{"formula": "cubic HfPd intermetallic", "sg": "Pm3̄m, #221", "xc": "r2SCAN meta-GGA", "color coordinate L*": 82, "CIELAB red-green coordinate a*": -8, "CIELAB b* (+ yellow, − blue)": 34, "CIE 1976 a,b chroma": 35}
{"formula": "MoNi9Zn2", "sg": "P4/mmm", "xc": "r2SCAN meta-GGA", "electric field gradient V_zz at Mo [×10²¹ V/m²]": 2.37, "molybdenum electric field gradient (EFG) asymmetry parameter": 0.00, "magnitude of C_Q(Mo) [MHz]": 1.26, "position of the highest-frequency peak in the molybdenum NQR spectrum [MHz]": 0.378, "electric field gradient V_zz at Zn [×10²¹ V/m²]": 0.32, "zinc electric field gradient (EFG) asymmetry parameter": 0.00}
{"formula": "tetragonal calcium gold zinc germanide (Ca₂Au₃ZnGe₄)", "sg": "P4̄m2, #115", "xc": "r2SCAN meta-GGA", "mass per unit volume [g/cm^3]": 8.51}
{"formula": "hexagonal YCo₃Al₂ intermetallic", "sg": "P6₂22, #180", "xc": "r2SCAN meta-GGA", "enthalpy of formation [eV per atom]": -0.32}
{"formula": "monoclinic Ba₂MnB₂O₆", "sg": "C2/m, #12", "case": "collinear AFM, moments changing sign from one (001) plane to the next", "xc": "r2SCAN meta-GGA", "maximum site-projected spin moment [Bohr magnetons]": 4.555, "energy referenced to the solution from a ferromagnetic initial guess [meV per Mn atom]": -0.70}
{"formula": "trigonal titanium tin platinum sulfide (Ti₂SnPtS₈)", "sg": "P3m1, #156", "case": "(0001) plane strained biaxially by -2.4%", "xc": "MN15", "theoretical minimum direct band gap [eV]": 2.765}
{"formula": "orthorhombic calcium gallium germanide (Ca₃Ga₂Ge₂)", "sg": "Immm, #71", "xc": "r2SCAN meta-GGA", "11 component of the elastic stiffness tensor in Voigt notation [GPa]": 139, "12 component of the elastic stiffness tensor in Voigt notation [GPa]": 17.4, "13 component of the elastic stiffness tensor in Voigt notation [GPa]": 25.4, "22 component of the elastic stiffness tensor in Voigt notation [GPa]": 91.6, "23 component of the elastic stiffness tensor in Voigt notation [GPa]": 23.2, "33 component of the elastic stiffness tensor in Voigt notation [GPa]": 120}
{"formula": "monoclinic bismuth indium sulfide (BiInS₃)", "sg": "P2₁/m, #11", "case": "In vacancy, growth conditions giving the lowest defect formation energy", "xc": "r2SCAN+rVV10 with HSE06 band edges", "remark": "further charges may be stable", "ΔH_f (E_F = E_VBM + E_g/2) [eV]": 1.50}